{"formula": "tetragonal CuHg2GaS4 (copper mercury gallium sulfide)", "sg": "I-4", "xc": "hybrid DFT (HSE06)", "cell volume [Å³]": 354.6, "number of atoms in the cell": 16}
{"formula": "triclinic Ag7Mn6PoF42", "sg": "P-1", "xc": "r²SCAN+U", "cell volume V (Z = 1) [Å³]": 747.0}
{"formula": "trigonal SiGe", "sg": "P3m1", "xc": "B3LYP", "volume of the conventional unit cell [Å³]": 221.2, "number of formula units Z": 5}
{"formula": "monoclinic Cs3La2NpSe6 (cesium lanthanum neptunium selenide)", "sg": "C2/m", "xc": "r²SCAN+rVV10", "volume of the conventional unit cell (24 atoms) [Å³]": 844.1}
{"formula": "tetragonal Nb3CrMn2 intermetallic", "sg": "P4/mmm", "xc": "DFT (r2SCAN)", "unit cell volume [Å³]": 86.70, "number of atoms in the cell": 6}
{"formula": "rhombohedral RbSrCl3 (rubidium strontium chloride)", "sg": "R-3", "xc": "DFT (PBEsol)", "volume of the conventional unit cell (hexagonal axes, Z = 6) [Å³]": 1059}
{"formula": "monoclinic BGSe", "sg": "Pc", "xc": "revPBE", "cell volume V (24 atoms) [Å³]": 701.0}
{"formula": "monoclinic NaHf2O3(BO3)", "sg": "Pc", "xc": "DFT (r2SCAN)", "unit cell volume (Z = 2) [Å³]": 215.2, "volume per atom [Å³]": 10.76}
{"formula": "tetragonal thallium monosulfide", "sg": "I4/mcm", "xc": "PET-OMAD-S (machine-learned potential)", "cell volume [Å³]": 402.9, "number of formula units Z": 8}
{"formula": "monoclinic NiLiSe2S2", "sg": "P2/m", "xc": "DFT (PBEsol)", "unit cell volume [Å³]": 103.8, "number of atoms in the cell": 6}
{"formula": "hexagonal ordered Hf0.5Ti0.5N", "sg": "P-6m2", "xc": "DFT (PBE)", "volume of the unit cell (4 atoms) [Å³]": 43.01, "volume per atom [Å³]": 10.75}
{"formula": "trigonal ScB3S6", "sg": "P-31c", "xc": "r²SCAN+rVV10", "cell volume (Z = 2) [Å³]": 449.6}
{"formula": "rhombohedral Ba3Ga3As5 (barium gallium arsenide)", "sg": "R-3c", "xc": "r²SCAN+rVV10", "volume of the conventional unit cell (hexagonal axes) [Å³]": 5748, "number of formula units Z": 18}
{"formula": "tetragonal ScZn2Ge (scandium zinc germanide)", "sg": "P4/mmm", "xc": "SCAN+rVV10", "cell volume V [Å³]": 63.41, "number of formula units Z": 1, "volume per atom [Å³]": 15.85}
{"formula": "tetragonal GaAl2InN4 (gallium aluminum indium nitride)", "sg": "I-42m", "xc": "DFT (PBEsol)", "cell volume [Å³]": 188.8, "number of formula units Z": 2, "volume per atom [Å³]": 11.80}
{"formula": "triclinic Cd8Mg2SeSTe8", "sg": "P1", "xc": "DFT (r2SCAN)", "cell volume V [Å³]": 661.1, "number of formula units Z": 1}
{"formula": "trigonal thallium(I) selenide", "sg": "P31m", "xc": "r²SCAN+rVV10", "cell volume V (Z = 3) [Å³]": 277.5}
{"formula": "tetragonal Mg3Y2Hf intermetallic", "sg": "P4/mmm", "xc": "PET-OMAD-S (machine-learned potential)", "unit cell volume (6 atoms) [Å³]": 146.0}
{"formula": "monoclinic Hg3Cd4SeTe6", "sg": "Cm", "xc": "PBE+D3", "volume of the conventional unit cell (28 atoms) [Å³]": 956.9}
{"formula": "cubic zinc metatitanate", "sg": "Pm-3m", "xc": "DFT (r2SCAN)", "unit-cell volume (5 atoms) [Å³]": 55.25, "volume per atom [Å³]": 11.05}
{"formula": "orthorhombic ScZrGa4 intermetallic", "sg": "Immm", "xc": "DFT (r2SCAN)", "volume of the unit cell (12 atoms) [Å³]": 209.3}
{"formula": "monoclinic ordered Hf0.5Ti0.5O2", "sg": "C2", "xc": "DFT (r2SCAN)", "cell volume (36 atoms) [Å³]": 458.3}
{"formula": "In2SbAs", "sg": "I-42d", "xc": "DFT (PBEsol)", "unit cell volume (16 atoms) [Å³]": 497.9}
{"formula": "hexagonal Pu3Cl3F5", "sg": "P-62m", "xc": "r²SCAN+U", "conventional cell volume [Å³]": 259.1, "number of atoms in the cell": 11}